- LaPtP [P-6m2, hexagonal]: DFT (r2SCAN) conventional cell volume 63.60 Å³, number of atoms in the cell 3
- CsBi2 [Fd-3m, cubic]: MACE-MPA-0 (machine-learned potential) conventional cell volume (24 atoms) 940.5 Å³